Calculations on VS (space group Cmcm) with DFT-PBEsol yield a unit cell volume (8 atoms) of 102.0 Å³.